Computed values

r2SCAN+rVV10 predicts that Ca8Bi5P [I-4, #82] has an E_f of -1.06 eV/atom.
r²SCAN gives Ti4AgInN2 [P-6m2] an E_f of -1.12 eV/atom.
SOGGA predicts that TaNbSi3As [Cm, #8] has an E_f of -0.27 eV/atom.
r²SCAN predicts that Al6WO12 [R-3, #148] has an E_f of -3.08 eV/atom.
BEEF-vdW gives Au2HfAl [Fm-3m] an E_f of -0.43 eV/atom.
PET-OMat-S (machine-learned potential) predicts that TiVCo2Sb2 [P-4m2] has an E_f of -0.42 eV/atom.
r2SCAN+U gives CsNiP3O9 [R3, #146] an E_f of -2.34 eV/atom.
r²SCAN gives Y2FeGa6 [Fm-3m] an E_f of -0.53 eV/atom.
r²SCAN predicts that Na3BiHg2O6 [C2/m] has an E_f of -1.12 eV/atom.
r²SCAN gives ScHf2NbCo8 [R3m] an E_f of -0.20 eV/atom.
r²SCAN predicts that CaLaZn4 [Imm2] has an E_f of -0.36 eV/atom.
optPBE-vdW gives BaHfSb2O8 [P-3m1, #164] an E_f of -2.23 eV/atom.
r2SCAN+rVV10 predicts that AuF4 [P21/c] has an E_f of -0.99 eV/atom.
WC gives Sc2PbSnO6 [R3, #146] (remark: doubtful: it includes the strain energy of another functional's geometry) an E_f of -2.49 eV/atom.
r²SCAN predicts that Mn21Ru2C6 [Fm-3m] has an E_f of 0.01 eV/atom.
BLYP predicts that K2TiRuO6 [Fm-3m] has an E_f of -2.01 eV/atom.
optB88-vdW gives Cs2W3O9(TeO3) [P63, #173] an E_f of -2.26 eV/atom.
r²SCAN gives Mg2MnVO4 [P2/m, #10] an E_f of -2.50 eV/atom.
r2SCAN+rVV10 gives Ag15GaRhSn7Se8S16 [P1, #1] an E_f of -0.28 eV/atom.
LAK predicts that Zr2NbN3 [P-3m1, #164] (remark: doubtful: it includes the strain energy of another functional's geometry) has an E_f of -1.51 eV/atom.
r²SCAN predicts that In4AlAs2P3 [Imm2] has an E_f of -0.43 eV/atom.
r²SCAN gives BiF3 [P63/mmc] an E_f of -2.57 eV/atom. In the lab, BiF3 (phase not stated) shows a formation enthalpy of -900 kJ/mol (298 K).
r2SCAN+rVV10 gives CSb7 [P2/m, #10] an E_f of 0.09 eV/atom.
r²SCAN predicts that Mg4Al6O12Se [I-43m, #217] has an E_f of -3.06 eV/atom.